DFT results

At the r2SCAN level, monoclinic ordered Cs0.5Rb0.5AuTeSe2 in C2 shows a minimum optical phonon frequency ω_min at the Γ point (imaginary modes negative) of 14.02 cm⁻¹, an average electronic part of the relative permittivity of 6.477 and a direction-averaged n(0) of 2.545.